First-principles data

DFT-HSE06 gives TiNbZr$_{2}$Si$_{4}$ [Pm] a theoretical band gap of 0.0 eV.
r2SCAN+rVV10 gives FeTlSe$_{2}$ [C2/m] an electron mass (at 14° from the normal to the ab plane) of 2.0 m_e, an electron mass (along b) of 2.1 m_e and an electron mass (at 14° from a) of 5.6 m_e.
DFT-HSE06 gives MnZn$_{4}$Se$_{5}$ [P3m1] a theoretical band gap of 2.3 eV.
r2SCAN+U predicts that MnFeO3 [P21] has a bulk modulus of 160 GPa.